Simulation summary

compound & space group & method & remark & result \\
\hline
stannite copper manganese tin sulfide & I$\bar{4}$2m & vdW-DF-cx & other calculations of this phase find no net moment & net moment per formula unit 4.83 μB \\
MgCdZnCuO$_{4}$ & Pm & PBE & another spin order may be lower & net moment per formula unit 0.99 μB \\
NiAs-type chromium monotelluride & - & HSE06 & - & magnetic moment 3.99 μB per formula unit \\
MnGeO$_{4}$ & Cmmm & PBEsol+U & - & magnetic moment 0.00 μB per formula unit \\
V2IrNi2Si4 & P3m1 & AM05+SOC & another spin order may be lower & net magnetic moment 1.46 μB/formula unit \\
Na$_{2}$Mn$_{2}$F$_{7}$ & Imm2 & r²SCAN & another spin order may be lower & magnetic moment 9.00 μB per formula unit \\
CoAl & R-3m & PBE & another spin order may be lower & total magnetic moment 0.63 μB/formula unit \\
Cu$_{2}$Co$_{2}$PtMn & P4/mmm & r²SCAN & another spin order may be lower & magnetic moment 8.08 μB per formula unit \\
Ni$_{9}$IrGe$_{2}$ & P4/mmm & r²SCAN & - & total magnetic moment per formula unit 4.44 μB \\
Na$_{2}$VF$_{6}$ & P$\bar{3}$1m & BLYP & - & total magnetic moment 1.00 μB per formula unit \\
ZrMoS$_{4}$ & P2/m & HSE06 & another spin order may be lower & magnetic moment 2.00 μB per formula unit \\
NaDy$_{3}$Mn$_{4}$B$_{16}$ & Pm & r²SCAN & 4f moments left out & M$_{tot}$ 0.09 μB per formula unit \\